Simulation summary

Q: What does r²SCAN+U give for Sm2Mo2O7 (I4_1/a)?
A: The first moment of the normalized samarium partial phonon density of states is 124 1/cm, the first moment of the normalized molybdenum partial phonon density of states is 239 1/cm and the first moment of the normalized oxygen partial phonon density of states is 420 1/cm.

Task: estimate the DFT (r2SCAN) result for ZrCuAl (Imma).
Answer: relative change in magnetic moment per unit volumetric strain, (dM/M)/(dV/V) 0.74 and bulk modulus (K) 127 GPa

Task: estimate the r²SCAN+DMFT at 600 K with a fixed double counting, paramagnetic result for Ti4Tc3Pt (Pmmm).
Answer: paramagnetic DMFT band gap 0.0 eV, ratio of the DMFT effective mass to the band mass 1.09, linear specific-heat coefficient γ (DMFT, per f.u.) 8.5 mJ/(mol K²), equal-time local moment from DMFT 1.613 μB and long-time local moment from DMFT 0.05 μB

Task: estimate the DFT (r2SCAN) result for Rb2Ag2HfS4 (C222).
Answer: cell volume per atom 27.6 Å3/atom

Q: What does DFT (r2SCAN) give for SrPd3B (I4mm)?
A: The closest Pd–B contact distance is 2.09 Å and the closest Sr–Pd contact distance is 2.93 Å.

Q: What does DFT (r2SCAN) give for Th7Rh3 (P6_3mc)?
A: The calculated fundamental gap including spin–orbit effects is 0.00 eV.
In the lab, Th7Rh3 (P63mc) shows a band gap of 0 eV (D10_2, a metal, no gap).

Q: What does hybrid DFT (HSE06) give for Cs3AlF6 (I4/mmm)?
A: The unit-cell edge length a is 6.489 Å, the lattice parameter c is 9.906 Å, the density ρ is 4.297 g cm⁻³ and the average nearest-neighbor distance is 2.158 Å.

Task: estimate the DFT (r2SCAN) result for MnPd5Ag2 (I4/mmm).
Answer: real part of the dielectric constant at a wavelength of 633 nm -8.4 and imaginary relative permittivity (2nk) at 633 nm 20

Task: estimate the r²SCAN+U result for Rb2PuBr2Cl4 (C2/m).
Answer: principal component of the electric field gradient at the rubidium site 0.54 ×10²¹ V/m², asymmetry parameter of the electric field gradient at Rb 0.04, absolute value of the nuclear quadrupole coupling constant of rubidium 1.73 MHz, frequency of the uppermost Rb NQR line 0.867 MHz, principal component of the electric field gradient at the bromine site 9.84 ×10²¹ V/m² and asymmetry parameter of the electric field gradient at Br 0.01

Task: estimate the DFT (r2SCAN) result for La3Co4Si4(1 0 7) surface (Immm).
Answer: E_vac − EF 3.60 eV

Task: estimate the r²SCAN+rVV10 result for C2/m CuNbO3(021) on P63/mmc MoTe2(0001).
Answer: ideal work of separation (W_sep) 0.338 J m⁻², minimum distance across the interface d_min 2.91 Å and interfacial dipole 0.345 eV

Task: estimate the r²SCAN+rVV10 result for K2AgNbTe4 (Fddd).
Answer: average partial charge on potassium by Bader partitioning 0.83 e, average partial charge on silver by Bader partitioning 0.04 e, average partial charge on niobium by Bader partitioning 1.30 e and average partial charge on tellurium by Bader partitioning -0.75 e

Task: estimate the optB88-vdW result for rhombohedral Sb2Te3 (R-3m) (+1.6% uniaxial strain along [1-100]).
Answer: strain energy 1.234 meV/atom and applied uniaxial stress (σ > 0 for tension) 0.750 GPa

Task: estimate the hybrid DFT (HSE06) result for Hf3SnO8 (P2).
Answer: cell volume per atom 12.2 Å3/atom

Q: What does HSE06 + SOC give for electrons in CaGaSbO5 (C2/c)?
A: The Seebeck coefficient α for a doping density of 1e+18/cm³ at room temperature is -362 uV/K, the Seebeck coefficient α for a doping density of 1e+19/cm³ at room temperature is -175 uV/K and the Seebeck coefficient α for a doping density of 1e+20/cm³ at room temperature is -51 uV/K.

Task: estimate the r²SCAN+rVV10 result for CeIBrF (R3m).
Answer: net magnetization 0.00 μB per atom

Q: What does DFT-PBEsol give for ordered Mg0.2Cd0.4Hg0.4Te (Imm2)?
A: The formation enthalpy is -0.37 eV per atom.

Q: What does HSE06 + SOC give for holes in RhAsSe (P213)?
A: The maximum PF/τ at room temperature is 30 ×10¹⁰ W/(m K² s), the maximum PF/τ at 600 K is 70 ×10¹⁰ W/(m K² s) and the maximum PF/τ at 900 K is 110 ×10¹⁰ W/(m K² s).

Task: estimate the DFT (r2SCAN) result for Pt12ZnSn3 (P4/mmm).
Answer: worst-axis ρ0λ 62.3 ×10⁻¹⁶ Ω m²

Task: estimate the r²SCAN+U result for a random alloy of Fe1.5Ti0.5O3 (R-3c).
Answer: average magnitude of the local Fe spin moment (atomic spheres) 3.71 μB and average magnitude of the local O spin moment (atomic spheres) 0.05 μB

Task: estimate the r²SCAN shifted to the HSE06 gap result for La6PtO12 (R-3).
Answer: refractive index at 589 nm (E ⊥ c) 2.75 and refractive index along the c axis at 589 nm 2.04

Q: What does DFT (r2SCAN) give for Au2PbBi (Amm2)?
A: The plasma frequency ωp is 7.08 eV, the vF,rms is 10.6 ×10⁵ m/s, the λ × ρ0 is 10.8 ×10⁻¹⁶ Ω m², the smallest principal plasma frequency is 6.19 eV, the highest plasma frequency ωp in any direction is 7.83 eV and the ρλ along the most favorable axis is 9.22 ×10⁻¹⁶ Ω m².

Task: estimate the r²SCAN+rVV10 result for ordered Rb0.5Na1.5AgBi (Pm).
Answer: conduction-band density-of-states effective mass 0.18 mₑ, effective density of states for electrons at room temperature 2e+18 cm^-3, ΔE to next CB 0.67 eV, hole mass 0.61 mₑ, effective hole mass for density of states calculations 1.1 mₑ and effective density of states at the valence band edge at room temperature 2.9e+19 cm^-3

Task: estimate the hybrid DFT (HSE06) result for KNa2H2F (Amm2).
Answer: effective mass of electrons 0.70 mₑ

Q: What does DFT (r2SCAN) give for La12Fe6Ge (Im-3) (remark: metallic, and in good metals electrons carry most of the heat)?
A: The bulk/shear modulus ratio is 3.21, the speed of longitudinal sound waves is 2.80 km s⁻¹, the shear sound velocity is 1.31 km s⁻¹, the vm is 1.48 km s⁻¹, the TD is 145 K and the minimum phonon thermal conductivity is 0.33 W/mK.

Q: What does r²SCAN+rVV10 give for CsCePdS3 (P2_1/m)?
A: The palladium 4d band centre (filled states only, Fermi level at zero) is -2.82 eV, the 3p orbital population per S atom (occupied states) is 4.6 and the sulfur 3p band centre (filled states only, Fermi level at zero) is -2.84 eV.

Q: What does DFT (r2SCAN) give for VFe4Pd (F-43m)?
A: The net magnetization is 1.36 μB per atom.

Task: estimate the DFT-PBEsol result for RhCo3Al4 (P4/mmm).
Answer: cell volume per atom 11.7 Å3/atom

Q: What does r²SCAN+rVV10 give for Rb2SrI2Cl2 (I4/mmm)?
A: The formation enthalpy is -2.19 eV per atom.

Q: What does hybrid DFT (HSE06) give for KSrCrO4 (Pnma)?
A: The calculated band gap Eg is 2.09 eV.

Task: estimate the DFT (r2SCAN) result for BaInNbO5 (C2/c).
Answer: 4d orbital population per Nb atom (occupied states) 2.5, band center ε_4d − E_VBM of occupied Nb states -3.32 eV, 2p orbital population per O atom (occupied states) 5.0 and band center ε_2p − E_VBM of occupied O states -1.87 eV

Q: What does r²SCAN+rVV10 give for Ba2MnNi2 (P-3m1)?
A: The energy cost of exfoliation per unit area (ΔE_exf) is 38.3 meV/Å² and the exfoliation energy excluding the vdW contribution is 29.0 meV/Å².